First-principles data

r2SCAN+U run on trigonal Ni8Cr2O11 (P-3) finished: unit cell volume (Z = 3) = 588.4 Å³
r2SCAN+U run on trigonal LiMnVF6 (P321) finished: unit cell volume = 305.1 Å³, number of atoms in the cell = 27
DFT-r2SCAN run on hexagonal Sc3Mg3Pd2Pt (P-62m) finished: unit cell volume = 172.2 Å³, number of atoms in the cell = 9
DFT-r2SCAN run on orthorhombic ScCuB (Cmcm) finished: unit cell volume = 149.9 Å³, number of atoms in the cell = 12